First-principles data

crystal	space group	system	theory	frequency below which heat is carried in 100 nm grains (50%) [cm-1]	frequency below which heat is carried in 100 nm grains (90%) [cm-1]
Mg6Sn2Ge	Immm	at 300 K	r²SCAN	72	205